crystal, space group, theory, result
rhombohedral AlBiO₃, #161, HSE06, "unit cell volume (hexagonal axes, 30 atoms) 333.1 Å³"
InZnZrHf, #139, PBEsol, unit cell volume 308.1 Å³; number of atoms in the cell 16
MgMnO2, C2/m, PBE, conventional cell volume (8 atoms) 82.47 Å³; volume per atom 10.31 Å³
anatase HfO2, I41/amd, PBEsol, unit cell volume (Z = 4) 168.1 Å³
BaSc31S32, Pm, r2SCAN, volume of the conventional unit cell (64 atoms) 1219 Å³
Mo₂SiO₄, #70, r²SCAN+U, conventional cell volume 690.5 Å³; number of atoms in the cell 56; volume per atom 12.33 Å³
CsKLi2Te2, P4mm, PBEsol, cell volume 192.6 Å³; number of formula units Z 1; volume per atom 32.10 Å³
silver iodide, #194, r²SCAN+rVV10, unit-cell volume (4 atoms) 113.1 Å³
PTO, #38, PBE, cell volume V (10 atoms) 130.6 Å³
Mn₆C₂N, #141, r²SCAN+rVV10, cell volume (36 atoms) 385.6 Å³; volume per atom 10.71 Å³
nickel germanide, #198, PBEsol, unit cell volume 102.3 Å³; number of formula units Z 4; volume per atom 12.79 Å³
SnGeSi₈C₁₀, #21, GFN1-xTB (tight binding), conventional cell volume 461.5 Å³; number of formula units Z 2; volume per atom 11.54 Å³